| Crystal | Symmetry | Theory | Cell volume per atom [Å^3/atom] |
|---|---|---|---|
| Ac6 Cl25 K4 Y1 | Pm | HSEsol | 28.1 |